Simulation summary

CoCuAl (P4/nmm) | SevenNet-0 (machine-learned potential) | unit cell volume: 73.10 Å³ | number of atoms in the cell: 6
HgMg$_{3}$S$_{2}$Se$_{2}$ (Cmm2) | PBEsol | unit cell volume: 398.9 Å³ | number of formula units Z: 2
VMo$_{7}$ (P4/mmm) | SOGGA11 | volume of the unit cell (8 atoms): 122.6 Å³
ScAlN$_{2}$ (P3m1) | revPBE | cell volume: 51.02 Å³ | number of atoms in the cell: 4
Ba$_{6}$Mg$_{2}$In (Fmmm) | PET-MAD-S 1.6 (machine-learned potential) | cell volume: 1749 Å³ | number of atoms in the cell: 36 | volume per atom: 48.58 Å³
TaVO$_{5}$ (Pmn2$_{1}$) | PET-MAD-S 1.6 (machine-learned potential) | volume of the conventional unit cell: 181.5 Å³ | number of atoms in the cell: 14
3C-silver | GFN1-xTB (tight binding) | conventional cell volume: 75.64 Å³ | number of atoms in the cell: 4
PtNi$_{3}$Ge$_{2}$Si$_{2}$ (Pm) | PBEsol | unit cell volume (16 atoms): 212.3 Å³
TaMoC$_{2}$ (P4/mmm) | PBEsol | unit cell volume: 42.19 Å³ | number of atoms in the cell: 4
Sc$_{4}$Ag$_{2}$CuAl (R$\bar{3}$m) | HSEsol+SOC | conventional cell volume (hexagonal axes, Z = 3): 451.4 Å³ | volume per atom: 18.81 Å³
Fe(H2PO2)3 (R-3) | r2SCAN+rVV10 | unit-cell volume (hexagonal axes): 973.4 Å³ | number of formula units Z: 6
Co$_{2}$Fe$_{3}$O$_{6}$ (C2/m) | r2SCAN | unit cell volume (22 atoms): 221.3 Å³
Mo$_{2}$RuNi (I4/mmm) | PET-OMat-S (machine-learned potential) | unit cell volume (Z = 2): 111.6 Å³
Co$_{6}$GeSi (P4/mmm) | r2SCAN | unit cell volume: 89.52 Å³ | number of formula units Z: 1
Ba$_{4}$Ga$_{4}$SnSe$_{12}$ (P$\bar{4}$2$_{1}$c) | AM05 | volume of the unit cell: 1220 Å³ | number of formula units Z: 2 | volume per atom: 29.05 Å³
HfTa2N (P4/nmm) | r2SCAN | cell volume V (8 atoms): 120.9 Å³ | volume per atom: 15.11 Å³
Cs$_{2}$Pb$_{2}$Cl$_{3}$Br$_{3}$ (P$\bar{4}$m2) | MACE-MPA-0 (machine-learned potential) | cell volume V: 408.1 Å³ | number of formula units Z: 1
Rb2Cr6O13 (C2/m) | PBE+U | unit-cell volume: 540.5 Å³ | number of formula units Z: 2
LiYTe$_{2}$ (R$\bar{3}$m) | r2SCAN | unit-cell volume (hexagonal axes, Z = 3): 346.3 Å³
MgTeO$_{4}$ (P2$_{1}$/c) | r2SCAN+rVV10 | cell volume V: 132.6 Å³ | number of formula units Z: 2 | volume per atom: 11.05 Å³
SrTiO2Se (Pmm2) | r2SCAN | volume of the conventional unit cell: 89.33 Å³ | number of formula units Z: 1
CrF$_{3}$ (chromium(III) fluoride) (R$\bar{3}$c) | SevenNet-l3i5 (machine-learned potential) | unit-cell volume (hexagonal axes, 24 atoms): 304.5 Å³
ZrWTi$_{2}$Si$_{4}$ (Pmm2) | PBE | cell volume: 127.1 Å³ | number of formula units Z: 1
Pd$_{3}$Ag$_{2}$ (P4/mmm) | PET-OMat-S (machine-learned potential) | unit cell volume: 162.3 Å³ | number of atoms in the cell: 10 | volume per atom: 16.23 Å³